Computed values

Q: What does RPBE give for a (101) slab of orthorhombic Pt2Nb (Immm)?
A: The hydrogen adsorption energy calculated with the RPBE functional is -0.26 eV, the ΔE_CO* (RPBE) is -1.07 eV and the RPBE adsorption energy difference ΔE_H − ΔE_CO is 0.81 eV.

Q: What does r2SCAN meta-GGA give for tetragonal Al2IrNiFe2Mn2 (P-4m2)?
A: The unscreened plasma frequency is 2.28 eV, the v_F,rms is 1.97 ×10⁵ m/s, the ρλ is 22.7 ×10⁻¹⁶ Ω m², the ħω_p,min is 0.86 eV, the maximum Drude plasma frequency is 2.72 eV and the ρλ product along the best axis is 16.3 ×10⁻¹⁶ Ω m².

Task: estimate the r2SCAN+rVV10 result for the CuTe(001) (Pmmn)/CdSe(11-20) (P63mc) interface.
Answer: shortest interatomic distance across the interface 3.57 Å and potential step due to the interface dipole -0.24 eV

Task: estimate the r2SCAN+rVV10 result for amorphous Zn69Hf26Si5 oxide (remark: a learned potential made the glass).
Answer: Cahill minimum lattice thermal conductivity at 300 K 0.88 W/m·K, high-temperature amorphous limit of thermal conductivity (Cahill–Pohl) 0.98 W/m·K, v_L 4.75 km s⁻¹ and transverse sound speed c_T 2.33 km s⁻¹

Q: What does r2SCAN meta-GGA give for the (110) surface of YZn12 (I4/mmm) (ending in half a plane of Zn over 2 Zn and 2 Zn)?
A: The workfunction is 4.4 eV.

Q: What does PET-OMAD-S (machine-learned potential) give for tetragonal InPt4Cd3 (I4/mmm)?
A: The mean atomic volume is 17 Å3/atom.

Q: What does r2SCAN with spin–orbit coupling give for monoclinic RhAgF4 (P21/c) (remark: The undoped crystal's own electrons and holes change the coefficient by 10 μV/K or more up to 10¹⁸ per cm³ at 600 K and up to 10¹⁹ at 900 K, and the second set's often at heavier doping and lower temperature too. Those values hang on the gap, and on giving electrons and holes the same relaxation time. r2SCAN usually makes a gap too narrow. HSE06 gives these bands a gap of 2.27 eV)?
A: The S_undoped(600 K) with DOS scattering is 304 μV K⁻¹ and the S_undoped(900 K) with DOS scattering is 132 μV K⁻¹.

Q: What does r2SCAN+D3(BJ) give for monoclinic NbSe3 (P21/m)?
A: The D(E) averaged from about 0.4 eV below to about 0.4 eV above E_F is 0.308 states/eV per atom.

Task: estimate the r2SCAN meta-GGA result for AgPd2F6 (P42/mnm).
Answer: EFG V_zz (Ag) 1.20 ×10²¹ V/m² and Ag quadrupolar asymmetry parameter η_Q 0.27

Task: estimate the r2SCAN meta-GGA result for monoclinic RuGd2NaO6 (P21/c).
Answer: ΔE_hull 0.0 meV atom⁻¹, cohesive energy per atom 5.85 eV atom⁻¹ and density 7.17 g/cc

Q: What does r2SCAN with spin–orbit coupling give for negative charge carriers (e⁻) in monoclinic Ba3Ge2N2 (P21/m) (remark: The undoped crystal's own electrons and holes change the coefficient by 10 μV/K or more up to 10²¹ per cm³ at 300 K, up to 10²¹ at 600 K and up to 10²¹ at 900 K, and the second set's often at heavier doping and lower temperature too. Those values hang on the overlap, and on giving electrons and holes the same relaxation time. r2SCAN can close a real gap. HSE06 gives these bands no gap)?
A: The (S²σ/τ)_max at T = 300 K is 0.32 ×10¹⁰ W/(m K² s), the (S²σ/τ)_max at T = 600 K is 1.5 ×10¹⁰ W/(m K² s) and the (S²σ/τ)_max at T = 900 K is 3.6 ×10¹⁰ W/(m K² s).

Q: What does r2SCAN meta-GGA give for orthorhombic CrNi3Se2S2 (Cmm2)?
A: The formation energy is -0.5 eV atom⁻¹.

Task: estimate the r2SCAN meta-GGA result for F_{O} (site 1 of 3) in trigonal Co5Ba5O14 (P-3m1) (on 1 of 14 sublattice sites).
Answer: substitutional energy -2.1 eV

Q: What does r2SCAN+U+rVV10 give for VCl3 (P-1)?
A: The net magnetic moment μ is 0.0 μ_B/atom.

Task: estimate the r2SCAN+U+rVV10 result for MnFe2Cl8 (C2/m).
Answer: highest zone-centre vibrational wavenumber excluding the longitudinal-optical (LO) shift 426 cm^-1, strength of the most intense infrared absorption line normalised to the summed strength of all lines 24 %, I_IR of the most intense line 390 km/mol per formula unit and total integrated infrared absorption intensity per unit volume 5.68 km/mol per Å³

Task: estimate the r2SCAN+rVV10 result for triclinic C14H24Ag2F4O4S4 (P-1).
Answer: elastic constant C24 0.1 GPa, elastic constant C25 0.3 GPa, elastic constant C26 2.1 GPa, elastic constant C34 -4.5 GPa, elastic constant C35 -1.5 GPa and elastic constant C36 -0.1 GPa